Computed values

- lithium strontium protactinium fluoride Li2SrPaF8 in I-4: r2SCAN shifted to the HSE06 gap refractive index at 589 nm (across c) 1.48, refractive index at 589 nm (along c) 1.50
- antifluorite Na2Se in Fm-3m, Br on Se's site: HSE06 transition level above valence band (+1/0) 2.96 eV, transition level below conduction band (+1/0) 0.09 eV
- orthorhombic TiNiSi in Pnma: HSE06 + SOC undoped conductivity over relaxation time (c, 300 K) 14 ×10¹⁸ per Ω m s, undoped conductivity over relaxation time (c, 600 K) 21 ×10¹⁸ per Ω m s, undoped conductivity over relaxation time (c, 900 K) 28 ×10¹⁸ per Ω m s
- scandium zirconium copper silicide ScZr2Cu4Si4 in Immm: r2SCAN interband ε2 (3 eV) 18, interband ε2 (5 eV) 10
- intermetallic GdInAl2 in P4/mmm: optB88-vdW+U density of states within about 0.4 eV of the Fermi level 0.369 states/eV per atom, spin polarisation near the Fermi level -7.21 %, largest spin moment on one atom 6.912 μB
- Ni2GeO4 in I41/amd, Bi-for-Ge substitution, substitution level 1/4: mBJ net spin moment of the cell 15 μB, largest spin moment on one atom 1.761 μB
- diamond cubic Si in Fd-3m, B on Si's site next to Bi on Si's site: r2SCAN binding energy (positive if they attract) (B_Si(-1) + Bi_Si(+1) → B_Si–Bi_Si(0)) 0.60 eV
- lanthanum copper gold silicide LaCuAuSi2 in I-4m2: r2SCAN interband ε2 (0.5 eV) 3.8, interband ε2 (0.75 eV) 24, interband ε2 (1 eV) 27, interband ε2 (1.25 eV) 25, interband ε2 (1.5 eV) 18, interband ε2 (2 eV) 16
- niobium sulfide Nb2S in P4/nmm: r2SCAN+rVV10 volume 17.2 Å³ per atom
- BaFe2(P2O7)2 in P-1: r2SCAN+U net magnetic moment 0.00 μB per atom
- sodium strontium vanadium sulfide NaSrVS4 in P21/m: r2SCAN calculated least direct gap 1.49 eV
- K2S2O5 in P21/m: PBEsol lowest optical phonon at the zone centre (negative if imaginary) 46.80 cm⁻¹
- CaIn2SnCl6 in R3: r2SCAN+rVV10 shifted to the HSE06 gap onset of direct absorption at 1 per μm 3.75 eV, calculated onset above band gap 0.08 eV, onset of direct absorption at 10 per μm 4.15 eV, direct absorption at 589 nm 0.00 per μm, efficiency of an ideal solar cell 0.5 μm thick by direct absorption 0.4 %
- NaYSeTe in I212121: SevenNet-0 (machine-learned potential) lowest optical phonon at the zone centre (negative if imaginary) 50.21 cm⁻¹
- intermetallic NbVAu2 in P4/mmm: HSE03 density of states within about 0.2 eV of the Fermi level 0.727 states/eV per atom, mean Fermi velocity 4.308 10⁵ m/s
- NaLiSi2O5·2H2O in C2/c, holes: HSE06 + SOC highest power factor over relaxation time (300 K) 16 ×10¹⁰ W/(m K² s), highest power factor over relaxation time (600 K) 19 ×10¹⁰ W/(m K² s), highest power factor over relaxation time (900 K) 17 ×10¹⁰ W/(m K² s)
- Na3ScSb2S6 in C2/m: r2SCAN formation energy -1.17 eV per atom
- ZnSiAsP in I212121, Co-for-Zn substitution, in the growth limit that most favours this defect: r2SCAN with HSE06 band edges (remark: further charges may be stable) formation energy with Fermi level in mid gap 0.97 eV
- barium strontium titanium selenide BaSrTiSe4 in P21/m: r2SCAN+rVV10 energy above hull 19 meV/atom, cohesive energy 4.77 eV/atom, density 4.67 g/cm³
- magnesium tin antimonide Mg4SnSb in P4/mmm: HSE06 calculated band gap 0.00 eV
- Sr4BiSbO in I4mm: r2SCAN refractive indices for light polarised (across c) 2.789, refractive indices for light polarised (along c) 2.696
- NaIBr2 in P63/mmc, Se-for-Br substitution, substitution level 1/16: PBEsol net spin moment of the cell 1 μB, largest spin moment on one atom 0.291 μB
- intermetallic SrCa3Pd in Pm: r2SCAN mean Bader charge (Sr) 1.01 e, mean Bader charge (Ca) 0.63 e, mean Bader charge (Pd) -2.65 e
- titanium ruthenium germanide Ti2RuGe2 in P4/mbm: r2SCAN electrons per atom (filled shells, Ge 4p) 3.0, band centre from the Fermi level (filled shells, Ge 4p) -3.87 eV